DFT results

[r2SCAN+rVV10] non-crystalline C-B-N-Si (30 at.% B, 19 at.% N and 16 at.% Si, balance C, density 2.620 g/cm³) (remark: a learned potential made the glass): vibrational entropy at 300 K = 0.947 k_B per atom, zero-point energy = 129 meV/atom
[PBEsol+DMFT] CrMo3Ru2 [R-3m], +2.4% (11-20) biaxial strain: electronic heat capacity coefficient γ = 9.330 mJ/(mol K²)
[DFT (r2SCAN)] Ni13In9 with 4 of 13 Ni atoms replaced by Pt: volume change on forming from the elements = -13.2 %, heat of formation = -0.287 eV/atom, energy above competing phases = 0.064 eV/atom
[PBEsol+DMFT] Ti4MoPt [P4/mmm]: electronic heat capacity coefficient γ = 20.232 mJ/(mol K²)